Simulation summary

Crystal; Space group; Functional; Result
Ti4GeN3; P63/mmc; r2SCAN meta-GGA; "modulus of rigidity 140 GPa; E-modulus 347 GPa; Poisson ratio (ν) 0.24; theoretical density 5.73 g/cc; bulk modulus (K) 225 GPa; universal anisotropic index 0.05"
Ti6VIr5; Cmmm; r2SCAN meta-GGA; "modulus of rigidity 87.7 GPa; E-modulus 233 GPa; Poisson ratio (ν) 0.33; theoretical density 12.2 g/cc; bulk modulus (K) 229 GPa; universal anisotropic index 0.20"
CsNaS; P4/nmm; r2SCAN meta-GGA; "modulus of rigidity 12 GPa; E-modulus 30 GPa"
PbScInBr6; P312; r2SCAN+rVV10; "modulus of rigidity 4.4 GPa; E-modulus 12.4 GPa; Poisson ratio (ν) 0.39; theoretical density 4.47 g/cc; bulk modulus (K) 17.3 GPa; universal anisotropic index 3.8"
NdAsS; Pnma; r2SCAN meta-GGA; "modulus of rigidity 53.7 GPa; E-modulus 132 GPa; Poisson ratio (ν) 0.23; theoretical density 6.11 g/cc; bulk modulus (K) 82.5 GPa; universal anisotropic index 0.37"
α-CsSO2F; Pnma; r2SCAN+rVV10; "modulus of rigidity 5 GPa; E-modulus 14 GPa"
MgHg; Pm-3m; r2SCAN meta-GGA; "modulus of rigidity 15 GPa; E-modulus 42 GPa"
Ba3Mn2TaO9; C2/m; r2SCAN+U; "modulus of rigidity 100 GPa; E-modulus 247 GPa; Poisson ratio (ν) 0.23; theoretical density 7.28 g/cc; bulk modulus (K) 151 GPa; universal anisotropic index 0.33"
ordered Mg3In0.75Ga0.25; P4/mmm; r2SCAN meta-GGA; "modulus of rigidity 22.8 GPa; E-modulus 58.5 GPa; Poisson ratio (ν) 0.28; theoretical density 3.38 g/cc; bulk modulus (K) 45.2 GPa; universal anisotropic index 0.03"
RbBa4Sb3O; I4/mcm; r2SCAN meta-GGA; "modulus of rigidity 17 GPa; E-modulus 42 GPa"
MoCrAl2B2; Amm2; DFT (PBEsol); "modulus of rigidity 145 GPa; E-modulus 353 GPa"
Ca3Y3MgSe8; R-3m; r2SCAN+rVV10; "modulus of rigidity 37.7 GPa; E-modulus 93.4 GPa; Poisson ratio (ν) 0.24; theoretical density 4.49 g/cc; bulk modulus (K) 59.5 GPa; universal anisotropic index 0.72"
ThFe2B2; Cmmm; r2SCAN meta-GGA; "modulus of rigidity 81 GPa; E-modulus 202 GPa"
MgZrTi2; P4mm; r2SCAN meta-GGA; "modulus of rigidity 43.1 GPa; E-modulus 109 GPa; Poisson ratio (ν) 0.27; theoretical density 4.39 g/cc; bulk modulus (K) 78.7 GPa; universal anisotropic index 1.0"
Li3Zn2SbO6; C2/m; r2SCAN meta-GGA; "modulus of rigidity 61 GPa; E-modulus 155 GPa"
Ca3SnTe4; P4/mmm; r2SCAN+rVV10; "modulus of rigidity 26.8 GPa; E-modulus 66.6 GPa; Poisson ratio (ν) 0.24; theoretical density 4.85 g/cc; bulk modulus (K) 42.9 GPa; universal anisotropic index 1.1"